Calculated properties

We ran r2SCAN on BaTe3O7 (P21/c) (at 300 K) and found that its lattice thermal conductivity is 1.0 W/(m K), its isotopically pure lattice thermal conductivity is 1.0 W/(m K), its lattice thermal conductivity in 100 nm grains is 0.95 W/(m K), its lattice thermal diffusivity is 0.52 mm²/s, its isochoric heat capacity is 1.99 MJ/(m³ K) and its heat capacity weighted anharmonic linewidth percent of frequency is 3.9.
We ran r2SCAN+rVV10 on GaPSe3S (P1, no. 1) (at 600 K) and found that its lattice thermal conductivity is 2.1 W/(m K), its isotopically pure lattice thermal conductivity is 2.1 W/(m K), its lattice thermal conductivity in 100 nm grains is 1.5 W/(m K), its lattice thermal diffusivity is 1.3 mm²/s, its isochoric heat capacity is 1.62 MJ/(m³ K) and its heat capacity weighted anharmonic linewidth percent of frequency is 2.5.
When triclinic WO3 (P-1) (at 300 K) is calculated with r2SCAN, the lattice thermal conductivity (a) is 8.7 W/(m K), the lattice thermal conductivity (b) is 6.7 W/(m K) and the lattice thermal conductivity (c) is 5.4 W/(m K).
When ZnSiAsP (I2_12_12_1, no. 24) (at 300 K) is calculated with r2SCAN, the lattice thermal conductivity is 20 W/(m K), the isotopically pure lattice thermal conductivity is 21 W/(m K), the lattice thermal conductivity in 100 nm grains is 6.2 W/(m K), the lattice thermal diffusivity is 11 mm²/s, the isochoric heat capacity is 1.79 MJ/(m³ K) and the heat capacity weighted anharmonic linewidth percent of frequency is 0.71.